First-principles data

formula, theory, remark, static relative permittivity
"Si–Zr–O–N glass (39.6 at.% Si, 2.5 at.% Zr, 5.2 at.% O and 52.7 at.% N)", r2SCAN meta-GGA, a learned potential made the glass, 9.683